Simulation summary

Calculations on bct In (001) on a cubic PbS (100) substrate with r2SCAN+rVV10 (remark: this method failed a lab check: work of separation) yield a work of separation of 0.550 J m⁻².